Computed values

[r2SCAN meta-GGA] LaPrO2Te in I4mm, no. 107: nearest neighbours (La–O) = 2.37 Å, nearest neighbours (Pr–O) = 2.38 Å, nearest neighbours (Pr–Te) = 3.55 Å
[HSE06 hybrid DFT] K3TlCl6 in P2_1/c, no. 14: computed least direct gap = 4.00 eV, computed band gap with spin-orbit coupling = 3.95 eV, computed least direct gap with spin-orbit coupling = 4.00 eV
[r2SCAN meta-GGA] zircon-type samarium orthoarsenate: vibrational free energy (50 K) = 71 meV/atom, vibrational free energy (100 K) = 70 meV/atom, vibrational free energy (200 K) = 60 meV/atom, vibrational free energy (298 K) = 43 meV/atom, vibrational free energy (600 K) = -45 meV/atom, vibrational free energy (1000 K) = -215 meV/atom
[r2SCAN meta-GGA] strontium metaborate (SrB2O4) in P2_1/c, no. 14: static permittivity = 8.4
[r2SCAN+rVV10 with HSE06 band edges] Ag2ZnSnS4(001)/Sr4P2O(001) interface: valence offset (film less substrate) = -0.980 eV, conduction offset (film less substrate) = -1.56 eV
[r2SCAN with HSE06 band edges] Gd3Si5 on Si(001), with segregated Hf (remark: this method failed its lab check; 4f levels left out): electron barrier = 0.26 eV, hole barrier = 0.86 eV
[MACE-MPA-0 (machine-learned potential)] Lu3Pb7 in Cmmm, no. 65: energy of formation = -0.23 eV per atom
[r2SCAN+rVV10] Ti3SiC2(0001) on a Ca2Si(001) substrate (remark: this method failed a lab check: work of separation): work of separation = 1.87 J/m²
[r2SCAN+SOC] niobium(III) nitride (NbN) in R3m, no. 160: density of states within about 0.2 eV of the Fermi level = 0.406 states/eV per atom, mean Fermi velocity = 3.453 10⁵ m/s
[r2SCAN meta-GGA] La2Pd3AuGa4 in P-4m2: permittivity at 633 nm (ε1) = -8.0, permittivity at 633 nm (ε2) = 14
[r2SCAN meta-GGA] Tm2Pt in Pnma (remark: metallic, and in good metals electrons carry most of the heat): bulk over shear modulus = 2.97, longitudinal sound speed = 3.09 km/s, transverse sound speed = 1.49 km/s, mean sound speed = 1.67 km/s, Debye temperature = 174 K, minimum lattice thermal conductivity = 0.41 W/(m K)
[HSE06 hybrid DFT] barium metagermanate (BaGeO3) in P2_12_12_1, no. 19, Ge 3d5/2 photoelectron line: binding energy from the valence band top = 28.04 eV
[r2SCAN+rVV10] Sr2MgAg3Sb4 in P-4m2, no. 115: permittivity at 633 nm (ε1) = 13, permittivity at 633 nm (ε2) = 7.3
[r2SCAN meta-GGA] K3SnF7 in Cm, no. 8: hole mass (at 4° from the normal to the ab plane) = 8.6 m_e, hole mass (along b) = 17 m_e
[r2SCAN meta-GGA] perovskite potassium trifluoromagnesate: density = 3.17 g/cm³, energy above competing phases = -24 meV/atom, cohesive energy = 4.62 eV/atom [measured: density = 3.2 g/cm³]
[r2SCAN+rVV10] RbK2Au3P2 in R-3m, no. 166: shear modulus = 12 GPa, Young's modulus = 33 GPa
[r2SCAN meta-GGA] Li3CrV2O6 in C2/m: largest atomic moment = 2.36 μB, magnetisation = 0.00 T, lead of parallel spins over the best other order = -81 meV per magnetic atom
[r2SCAN meta-GGA] o-MAX ScMo2AlC2: plasma frequency = 2.75 eV, rms Fermi velocity = 2.67 ×10⁵ m/s, resistivity times mean free path = 21.0 ×10⁻¹⁶ Ω m², lowest plasma frequency = 2.33 eV, highest plasma frequency = 2.93 eV, resistivity times mean free path along best axis = 19.3 ×10⁻¹⁶ Ω m²
[r2SCAN meta-GGA] Y4P3Te in P6_3/mmc, no. 194: volume = 24.4 Å³ per atom
[r2SCAN meta-GGA] Sc5Pd6Al in Immm, no. 71: permittivity at 633 nm (ε1) = -4.1, permittivity at 633 nm (ε2) = 5.6
[r2SCAN+rVV10 shifted to the HSE06 gap] Ra2BiAt in R-3m, no. 166: computed onset above band gap = 0.07 eV, onset of direct absorption at 10 per μm = 1.79 eV, direct absorption at 589 nm = 18 per μm, efficiency of an ideal solar cell 0.5 μm thick by direct absorption = 30.6 %
[r2SCAN+rVV10] CsCdAuS2 in Cmme, no. 67 (remark: without LO-TO splitting): top optical phonon = 333 cm⁻¹
[r2SCAN+rVV10] H2CoO2 in P-3m1, no. 164, nanosheet, 3 layers: cleavage energy = 0.72 J/m²
[r2SCAN meta-GGA] IrAl3 in P6_3/mmc, no. 194: phonon energy below which half of the resistivity at 77 K lies = 12 meV